K₂CrH₂F₈ (P2₁/c, #14) was studied in r2SCAN+U, where its shortest H–F distance equals 0.97 Å, its shortest Cr–F distance equals 1.80 Å and its shortest K–F distance equals 2.69 Å.
Within r2SCAN+U, CuCoMnO4 (P4122) is found to have a shortest Mn–O distance of 1.91 Å, a shortest Co–O distance of 1.92 Å and a shortest Cu–O distance of 1.97 Å.
Within r2SCAN+rVV10, RaTl₂Po₂ (R3̄m, #166) is found to have a shortest Tl–Po distance of 3.33 Å and a shortest Ra–Po distance of 3.64 Å.
Within r²SCAN, the lithium silver sulfide LiAgS (Fddd, #70) is found to have a shortest Ag–S distance of 2.38 Å and a shortest Li–S distance of 2.49 Å.